At the r2SCAN meta-GGA level, LiRhAl2 in Fm-3m shows a cell volume (16 atoms) of 215.3 Å³.

At the HISS level, Ag<sub>4</sub>KRbTe<sub>4</sub>Tl<sub>2</sub> in C2/m shows a cell volume (24 atoms) of 771.4 Å³ and a volume per atom of 32.14 Å³.